crystal & space group & theory & result \\
\hline
Li2ZnTeSe & No. 160 & at 0 K, r²SCAN & largest clamped Pockels coefficient r 2.10 pm/V; clamped n³r in the best direction 28.4 pm/V; largest clamped n³r over the permittivity along the field 3.25 pm/V \\
AgNbSiO5 & Cc & at 0 K, r²SCAN & largest clamped Pockels coefficient r 17.82 pm/V; clamped n³r in the best direction 162.7 pm/V; largest clamped n³r over the permittivity along the field 8.78 pm/V \\
chalcopyrite LGSe & - & at 0 K, r²SCAN & largest clamped Pockels coefficient r 2.77 pm/V; largest clamped n³r 34.0 pm/V; clamped n³r over the permittivity along the field in the best direction 4.27 pm/V \\
Ba2WO3F4 & No. 9 & at 0 K, r²SCAN & largest clamped Pockels coefficient r 8.42 pm/V; largest clamped n³r over the permittivity along the field 2.56 pm/V; clamped n³r in the best direction 49.0 pm/V \\
perovskite-type RbNbO3 & Amm2 & at 0 K, r²SCAN & largest clamped Pockels coefficient r 131.21 pm/V; clamped n³r in the best direction 1313.4 pm/V; largest clamped n³r over the permittivity along the field 17.85 pm/V \\
TlSbP2S6 & No. 4 & at 0 K, r²SCAN+rVV10 & largest clamped Pockels coefficient r 10.45 pm/V; clamped n³r in the best direction 165.1 pm/V; largest clamped n³r over the permittivity along the field 12.62 pm/V \\
NaBaAlH6 & No. 216 & at 0 K, r²SCAN & largest clamped Pockels coefficient r 4.55 pm/V; largest clamped n³r over the permittivity along the field 2.33 pm/V; clamped n³r in the best direction 31.5 pm/V \\
Sr2MoO5 & No. 99 & at 0 K, r²SCAN & largest clamped Pockels coefficient r 5.52 pm/V; largest clamped n³r 40.6 pm/V; largest clamped n³r over the permittivity along the field 3.25 pm/V \\
K2MgSnSe4 & I-42m & at 0 K, r²SCAN+rVV10 & largest clamped Pockels coefficient r 4.26 pm/V; largest clamped n³r 46.7 pm/V; clamped n³r over the permittivity along the field in the best direction 5.96 pm/V \\